Calculated properties

| Compound | Space group | Functional | Remark | Total magnetic moment [μB per formula unit] |
|---|---|---|---|---|
| SnTi2O6 | P21/c | r²SCAN | - | 0.00 |
| InLu3 | P63/mmc | r²SCAN | the magnetic order is undecided | 1.30 |
| Cd3O2H2Br2Cl2 | R-3m | HSE06+D3 | - | 0.00 |
| PbGaCo4Mn2 | R-3m | LDA | another spin order may be lower | 9.30 |
| Sn4La3 | Cmcm | GGA-PBEsol | - | 0.00 |
| Ti2Y2O5S2 | I4/mmm | r²SCAN+rVV10 | - | 0.00 |
| PdBaGe | P213 | r²SCAN | - | 0.00 |
| VCa6O8 | I4/mmm | r²SCAN+U | - | 1.00 |